With DFT (r2SCAN), we obtain for Al<sub>3</sub>As<sub>4</sub>CdLi (P-43m, No. 215) a magnetic moment of 0.00 μB per formula unit.
With MGGAC, we obtain for LaFe2Sn (P63/mmc) (remark: another spin order may be lower) a magnetic moment of 4.35 μB per formula unit.